Simulation summary

[r²SCAN] Ni2Ga2Al (P-3m1): cell volume V = 67.50 Å³, number of formula units Z = 1
[MACE-MPA-0 (machine-learned potential)] NbTa (Pm-3m): cell volume V = 36.54 Å³, number of formula units Z = 1
[r2SCAN+rVV10] LiYPaS4 (Imma): cell volume V (Z = 4) = 710.9 Å³
[PBE+D3(BJ)] TaW3S7Se (P3m1): cell volume V (Z = 1) = 216.4 Å³
[PBE+D3(BJ)] infinite-layer CaCuO2: cell volume V = 46.51 Å³, number of atoms in the cell = 4, volume per atom = 11.63 Å³
[r2SCAN+rVV10] La(CN2)Cl (P21/m): cell volume V (10 atoms) = 158.4 Å³
[r²SCAN] SrV3O6 (Immm): cell volume V (40 atoms) = 449.2 Å³, volume per atom = 11.23 Å³
[PBE] ZrTiO4 (Pc): cell volume V (12 atoms) = 134.4 Å³
[r2SCAN+D4] ZnPtTe4 (P2/m): cell volume V = 151.0 Å³, number of atoms in the cell = 6, volume per atom = 25.17 Å³
[LDA] RbAlSbH (P3m1): cell volume V (Z = 1) = 99.30 Å³, volume per atom = 24.83 Å³
[r²SCAN] Li5BiO5 (C2/m): cell volume V = 231.7 Å³, number of formula units Z = 2, volume per atom = 10.53 Å³
[PBEsol] HfTiMoC2N (Imm2): cell volume V = 127.1 Å³, number of formula units Z = 2
[MACE-MPA-0 (machine-learned potential)] Ti2RhCuAl2 (P-6m2): cell volume V (Z = 1) = 88.59 Å³, volume per atom = 14.77 Å³
[r²SCAN] Pb5STe4 (C2/m): cell volume V (20 atoms) = 661.5 Å³
[PBEsol] Al5Zn (P-6m2): cell volume V = 96.10 Å³, number of atoms in the cell = 6, volume per atom = 16.02 Å³
[PET-OMat-S (machine-learned potential)] LiCa2LaTi4O12 (I4/mmm): cell volume V (Z = 2) = 471.3 Å³